crystal, symmetry, theory, result
Y4SeO3F4, I4mm, SevenNet-0 (machine-learned potential), unit cell volume (Z = 2) 336.2 Å³
TiO2-II, Pbcn, PET-OMAD-S (machine-learned potential), unit cell volume (Z = 4) 121.5 Å³
TiWSi2C4, P3m1, MACE-MPA-0 (machine-learned potential), unit cell volume (8 atoms) 93.66 Å³
PbIn3Ru2, Pmmm, r2SCAN, unit cell volume 129.8 Å³; number of formula units Z 1
InTl3Cl6, C2/m, HSEsol, unit cell volume 609.2 Å³; number of formula units Z 2
CoMnAs, Pnma, PBE, unit cell volume (12 atoms) 154.6 Å³
PtPaP, P63/mmc, PBEsol, unit cell volume 222.4 Å³; number of atoms in the cell 12
Ba2AuP, I41/amd, r2SCAN+rVV10, unit cell volume (16 atoms) 575.8 Å³
marcasite-type NaO2, -, HSE06, unit cell volume (Z = 2) 82.26 Å³
SnGeSi4, P-1, PET-OMat-S (machine-learned potential), unit cell volume 277.0 Å³; number of formula units Z 2
RbCuFeF6, P1, r2SCAN+U, unit cell volume 278.1 Å³; number of formula units Z 2; volume per atom 15.45 Å³
MoSnO4, Cmmm, PBE, unit cell volume (12 atoms) 146.3 Å³; volume per atom 12.19 Å³
Al2Se3, Cc, HSE06, unit cell volume (20 atoms) 506.4 Å³
thortveitite-type Sc2Si2O7, -, r2SCAN0, unit cell volume 249.5 Å³; number of formula units Z 2; volume per atom 11.34 Å³
InK2CsCl4, P2/m, r2SCAN+rVV10, unit cell volume 266.2 Å³; number of formula units Z 1
Cu4La4As3P, Imm2, PBEsol, unit cell volume (24 atoms) 489.7 Å³
Sc2CS, R-3m, LDA, unit cell volume (hexagonal axes) 171.9 Å³; number of formula units Z 3; volume per atom 14.32 Å³
C16H4Cl4N4, P-1, r2SCAN+D3(BJ), unit cell volume 350.4 Å³; number of atoms in the cell 28
VTlN2, Fd-3m, B3LYP, unit cell volume 566.8 Å³; number of atoms in the cell 32
Al2Ca3Te6, R3, PBEsol, "unit cell volume (hexagonal axes, Z = 3) 1207 Å³"
BaSrO2, I41/amd, rigid-ion Morse (force field), unit cell volume (16 atoms) 302.9 Å³
GaInAs2, R-3m, r2SCAN, unit cell volume (hexagonal axes) 251.2 Å³; number of formula units Z 3
zinc-blende AlAs, F-43m, PET-OMat-S (machine-learned potential), unit cell volume (8 atoms) 188.4 Å³
FeSi-type AlPd, -, r2SCAN, unit cell volume (Z = 4) 115.1 Å³